Simulation summary

crystal; symmetry; system; method; result
BeCd4S5; I-4; (132) surface plane, S termination above Cd4BeS3; r2SCAN; "γ_avg 0.48 J m-2; mean tensile surface stress averaged over in-plane directions 0.1 N/m"
HfLu2S5; P-1; -; r2SCAN+D4; "ρ 6.07 g/cc; energy above the convex hull of competing phases 24 meV per atom"
Sn2Sr3Ge2; Immm; -; r2SCAN; "⟨q_Bader⟩(Sr) 1.34 e; ⟨q_Bader⟩(Sn) -1.06 e; ⟨q_Bader⟩(Ge) -0.95 e"
ZnHgCd2S4; R3m; +1% axial strain in the [1-100] direction; HSE06; "unit-cell parameter a 4.108 Å; cell length c 40.13 Å; ρ 5.297 g/cc; average nearest-neighbour interatomic distance 2.474 Å; d_min(Cd–first shell) 2.529 Å; longest Cd–neighbour distance in the first coordination sphere 2.547 Å"
F-43m AlP(110) on P42/mnm MgF2(100); -; -; r2SCAN+rVV10 with HSE06 band edges; "valence band offset of AlP with respect to MgF2 5.89 eV; conduction band offset of AlP with respect to MgF2 -1.48 eV"
SnCsI3; P4/mbm; (001) surface plane, half a layer of SnI2 termination above CsI; r2SCAN+rVV10; Δz of surface Sn (positive away from the slab center) -0.11 Å
SnPb5S6; C2/m; -; PBEsol; maximum zone-centre vibrational frequency of the computational cell 234.1 cm^-1
Pd2B on a β-Ga2O3(001) substrate; -; -; r2SCAN; areal energy density of the interface 1.04 J m-2
BiSr6Sb2As; P21/c; -; r2SCAN+rVV10; "electric field gradient V_zz at Bi 24.0 ×10²¹ V/m²; EFG asymmetry parameter η at the Bi site 0.59; magnitude of the Bi quadrupole coupling constant 244 MHz; highest-frequency Bi NQR line 39.5 MHz; electric field gradient V_zz at Sb -6.57 ×10²¹ V/m²; EFG asymmetry parameter η at the Sb site 0.57"
Sc4InGeN2; P-6m2; -; r2SCAN; "second-order elastic constant C11 228 GPa; second-order elastic constant C12 66.0 GPa; second-order elastic constant C13 60.9 GPa; second-order elastic constant C33 237 GPa; second-order elastic constant C44 79.1 GPa"
MoPu3Na4N8; Cm; -; r2SCAN; "mean Bader basin volume V_Bader of Na 8.7 Å3; mean Bader basin volume V_Bader of Pu 16.3 Å3; mean Bader basin volume V_Bader of Mo 11.2 Å3; mean Bader basin volume V_Bader of N 16.1 Å3"
hexagonal GaS; -; holes; r2SCAN with spin–orbit coupling; "(S²σ/τ)_max at T = 300 K 7.7 ×10¹⁰ W/(m K² s); (S²σ/τ)_max at T = 600 K 17 ×10¹⁰ W/(m K² s)"